1. tin diselenide (SnSe₂) [Pa-3]: PBEsol (remark: doubtful) density of states within about 0.4 eV of the Fermi energy 0.447 states/eV per atom